Simulation summary

Formula & Symmetry & Theory & Result \\
\hline
YLaTe3 & Pnma & r2SCAN+rVV10 & effective mass of electrons along the crystallographic b axis 0.33 m0; electron effective mass m_e* along the c direction 0.39 m0; electron effective mass along the a axis 0.46 m0 \\
SnCuBiS4 & Imma & HSE06 hybrid DFT & clamped-ion dielectric permittivity ε(∞) 9.72; optical index n 3.12; birefringence 0.064; reflectivity below the band gap 0.264; electronic polarizability 28.1 Å³ per formula unit \\
W4NiS8 & P2_1/m & r2SCAN meta-GGA & lowest E_f (antisite pair) 5.20 eV \\
Ti2ZrB2 & I4/mmm & SevenNet-0 (machine-learned potential) & arithmetic mean of the Voigt and Reuss shear moduli 68.30 GPa; Young's modulus (Voigt–Reuss–Hill average) 175.0 GPa; elastic stiffness constant C11 174.8 GPa; elastic stiffness constant C12 105.2 GPa; elastic stiffness constant C13 89.56 GPa; elastic stiffness constant C33 308.5 GPa \\